Simulation summary

r²SCAN+U predicts that magnesium nickel oxide (Mg3NiO4) (Pm-3m) (temperature: 300, grain: 20) has a four-phonon contribution to the total scattering rate of heat-carrying phonons at room temperature (BTE, r2SCAN+U) of 5.7 % and a Λ50 (r2SCAN+U phonon BTE, 300 K) of 203.8 nm.